RuCo$_{2}$NiSi$_{8}$ (R3m, rhombohedral) by SevenNet-0 (machine-learned potential) => volume of the conventional unit cell (hexagonal axes) 487.7 Å³, number of formula units Z 3
AgNi (P3m1, trigonal) by EAM (force field) => volume of the conventional unit cell 57.94 Å³, number of atoms in the cell 4